- BaCaPt2Sn2 (space group P-3m1): r2SCAN interband imaginary permittivity ε″ at 3 eV 6.6, interband imaginary permittivity ε″ at 5 eV 6.6